Within PBEsol, Y2S3 (space group #206) is found to have a unit-cell volume of 1980 Å³, a number of atoms in the cell of 80 and a volume per atom of 24.75 Å³. Within PET-MAD-S 1.6 (machine-learned potential), vacancy-ordered double perovskite Cs2PtCl6 is found to have a unit-cell volume of 1105 Å³, a number of formula units Z of 4 and a volume per atom of 30.68 Å³. α-Zn3V2O8 was studied in PBE, where its unit-cell volume equals 603.2 Å³, its number of atoms in the cell equals 52 and its volume per atom equals 11.60 Å³. hexagonal InGaO3 (space group #194) was studied in r2SCAN, where its unit-cell volume equals 115.8 Å³ and its number of formula units Z equals 2. La4Ag3Zn (space group #123) was studied in PBEsol, where its unit-cell volume equals 208.6 Å³ and its number of formula units Z equals 1. Nb3TiC4 (space group #65) was studied in optB86b-vdW, where its unit-cell volume equals 176.8 Å³ and its number of atoms in the cell equals 16. Within MACE-MPA-0 (machine-learned potential), Co5SnAs2 (space group #71) is found to have a unit-cell volume (Z = 2) of 215.5 Å³ and a volume per atom of 13.47 Å³. Within r2SCAN, Ca6SnO8 (space group #225) is found to have a unit-cell volume of 870.6 Å³, a number of atoms in the cell of 60 and a volume per atom of 14.51 Å³.